Simulation summary

compound  space group  case  functional  remark  result  observed
HMnCl3  -  Cu incorporated on the Mn sublattice in a sheet, 1 out of 6  HSE06  not the ground state; doubtful  ionization potential 7.37 eV  -
monoclinic La2Mg3Ru2 intermetallic  C2/m  -  r²SCAN  -  number of 5d electrons per lanthanum atom in filled states 2.4; centroid of the occupied La 5d PDOS (EF = 0) -1.90 eV; number of 4f electrons per lanthanum atom in filled states 0.2; centroid of the occupied La 4f PDOS (EF = 0) -1.41 eV; number of 4d electrons per ruthenium atom in filled states 7.6; centroid of the occupied Ru 4d PDOS (EF = 0) -1.93 eV  -
amorphous indium germanium oxide (In0.78Ge0.22O1.61)  -  -  r²SCAN with HSE06's shift  a learned potential made the glass  refractive index at 633 nm 2.049  -
monoclinic Y3Cu2Ag4 intermetallic  C2/m  -  r²SCAN  -  wavelength of the dip in reflectivity 440 nm; R at the reflectance dip 40 %  -
C6H4F4Br2As2  P-1  -  HSE06+BSE  -  binding energy of the lowest Q = 0 exciton 1.135 eV  -
monoclinic LiFeGe2O6  C2/c  temp. 600 K  r²SCAN+U  -  lattice thermal conductivity (κl) along [100] 2.4 W m⁻¹ K⁻¹; lattice thermal conductivity along [010] 2.5 W m⁻¹ K⁻¹; LTC along the c-axis 3.7 W m⁻¹ K⁻¹  -
MgCdGe2As4  I-4  Li on Cd's site, in the growth that favours it most  r²SCAN+rVV10 with HSE06 band edges  -  E_form (EF at midgap) 0.56 eV  -
tetragonal iron monoboride  I41/amd  -  r²SCAN+SOC  -  magnetic polarization J (spin only) 1.53 T  FeB (Pnma): saturation moment per atom = 0.56 μB (extrapolated to 0 K)
trigonal potassium palladium aluminum fluoride KPdAlF6  P312  -  r²SCAN  -  largest local spin moment inside an integration sphere 1.43 Bohr magnetons  -
LiFe(SO4)F  C2/c  -  r²SCAN+U  -  compression modulus 74 GPa  -
ZrTiAsP  P63mc  -  r²SCAN  -  number of 4d electrons per zirconium atom in filled states 3.1; centroid of the occupied Zr 4d PDOS (EF = 0) -3.04 eV; number of 3d electrons per titanium atom in filled states 2.9; centroid of the occupied Ti 3d PDOS (EF = 0) -2.53 eV; number of 4s electrons per arsenic atom in filled states 1.6; centroid of the occupied As 4s PDOS (EF = 0) -11.24 eV  -
Cu16InAl15Se16S16  C2  -  r²SCANh  -  formation energy -0.89 eV atom⁻¹  -